Computed values

Calculations on 1T-SiTe2 with PBEsol with spin–orbit coupling yield a superconducting transition temperature for μ* = 0.10 of 4.1 K and a superconducting transition temperature for μ* = 0.16 of 2.3 K.
Calculations on L12 Pd3La in Pm-3m with r2SCAN yield a superconducting transition temperature for μ* = 0.10 of 0.00 K and a superconducting transition temperature for μ* = 0.16 of 0.00 K.
Calculations on hexagonal Pt5Ca in P6/mmm with r2SCAN yield a superconducting transition temperature for μ* = 0.10 of 0.23 K and a superconducting transition temperature for μ* = 0.16 of 0.00 K.
Calculations on FeCoAl12 in Amm2 with r2SCAN yield a superconducting transition temperature for μ* = 0.10 of 0.56 K and a superconducting transition temperature for μ* = 0.16 of 0.00 K.